Calculations on the (100) surface plane of Li2BaSiTe4 (I-42m, No. 121) (7.5 Å thick layer) with LDA (remark: doubtful: it includes the strain energy of another functional's geometry) yield an E_surf of 0.40 J m⁻².
With r2SCAN, we obtain for the (102) surface plane of Be8Sn7SiAs16 (I-4, No. 82) (remark: may be polar) an E_surf of 0.89 J m⁻².
With r2SCAN, we obtain for the (100) surface plane of Mg2SnSiAs4 (I-4, No. 82) (15.0 Å thick layer) an E_surf of 0.86 J m⁻².
Calculations on the (001) surface plane of Al2WO6 (P4_2/mnm, No. 136) (AlO2 termination above WO2) with r2SCAN yield an E_surf of 1.56 J m⁻².
Calculations on the (110) surface of AgCu2 (I4/mmm) (9.6 Å film) with HSE06 (remark: doubtful: it includes the strain energy of another functional's geometry) yield an E_surf of 1.04 J m⁻².
Calculations on the (10-17) surface of Mg25Al2O28 (R-3m) with r2SCAN yield an E_surf of 1.10 J m⁻².
Calculations on the (110) surface plane of CaLaCuGa (F-43m, No. 216) (10.2 Å thick layer) with r²SCAN+SOC yield an E_surf of 0.80 J m⁻².
With r2SCAN, we obtain for the (010) surface of Bi3TaO7 (C2221) (ending in O (out of 4 O) over 2 Bi, 3 O (out of 4 O) and 2 O) an E_surf of 0.47 J m⁻².
Calculations on the (001) surface of Au2Ag8In (C2/m) (18.7 Å film) with r2SCAN yield an E_surf of 1.13 J m⁻².
Calculations on the (110) surface plane of ordered Mg0.75Hg0.25Te (P-43m, No. 215) with r2SCAN yield an E_surf of 0.32 J m⁻².
Calculations on the (01-13) surface of Sc3CN (P3m1) with r2SCAN yield an E_surf of 1.33 J m⁻².
With r²SCAN+SOC, we obtain for the (110) surface of Pd5Sn (Cmme) (4.5 Å film) (remark: doubtful: it includes the strain energy of another functional's geometry) an E_surf of 1.37 J m⁻².